Calculated properties

compound	symmetry	functional	result
Lu2RuP	Amm2	HSEsol	cell volume 152.7 Å³; number of atoms in the cell 8
BiLiO2	Cc, no. 9	optB86b-vdW	cell volume 234.4 Å³; number of atoms in the cell 16
Sr2NiH6	Cmce	DFT-r2SCAN	cell volume (Z = 4) 403.6 Å³
WTaSi4	Cmmm, no. 65	MACE-MPA-0 (machine-learned potential)	cell volume (12 atoms) 166.3 Å³
AlMgLi3Te2Se2	Pnma, no. 62	r2SCAN+rVV10	cell volume 865.1 Å³; number of atoms in the cell 36
PdNbTi2	Cmmm, no. 65	HSEsol	cell volume 127.4 Å³; number of formula units Z 2
AgGeCl3	R3, no. 146	r2SCAN+rVV10	cell volume (hexagonal axes, 15 atoms) 472.2 Å³; volume per atom 31.48 Å³
GaVCo2	Fm-3m, no. 225	DFT-PBE	cell volume 191.4 Å³; number of atoms in the cell 16; volume per atom 11.96 Å³
HfZrN2	Pmmn	SevenNet-0 (machine-learned potential)	cell volume 95.95 Å³; number of atoms in the cell 8
aluminium nitride	F-43m, no. 216	r2SCAN+D3(BJ)	cell volume 83.13 Å³; number of formula units Z 4; volume per atom 10.39 Å³
Na2O	Pnma	PET-MAD-S 1.6 (machine-learned potential)	cell volume (Z = 4) 155.1 Å³
Ca2SrBaO2Te2	P3m1, no. 156	r2SCAN+D4	cell volume 234.6 Å³; number of formula units Z 1
Mg2SiS4	P-3m1, no. 164	DFT (LDA)	cell volume (Z = 2) 267.3 Å³
La2Cs2SeSTe2	Pm	PET-OMAD-S (machine-learned potential)	cell volume (8 atoms) 296.6 Å³; volume per atom 37.08 Å³
B20 NiSi	P213	vdW-DF2	cell volume (8 atoms) 99.25 Å³
W2NbS4Te2	Cm, no. 8	BEEF-vdW	cell volume 399.8 Å³; number of atoms in the cell 18
GaInAu4Ag2Mg4	P2/m, no. 10	DFT-PBEsol	cell volume 210.3 Å³; number of formula units Z 1
Ga3Al2N3SbAs	Cm	PET-OMat-S (machine-learned potential)	cell volume (20 atoms) 320.9 Å³
Rh2NiPa	P4/mmm, no. 123	DFT-r2SCAN	cell volume (4 atoms) 62.44 Å³; volume per atom 15.61 Å³
GaSc3C	P63/mmc, no. 194	SOGGA	cell volume (10 atoms) 174.0 Å³; volume per atom 17.40 Å³
Ga3P2Sb	I-4m2	DFT (LDA)	cell volume (12 atoms) 264.8 Å³
InY3Mg2	P-3m1, no. 164	DFT-PBEsol	cell volume 155.9 Å³; number of formula units Z 1
Mn2Na4P2O	I4mm, no. 107	DFT-r2SCAN	cell volume (18 atoms) 316.3 Å³
Y2SrBaSe6	Cm, no. 8	DFT-r2SCAN	cell volume (20 atoms) 655.2 Å³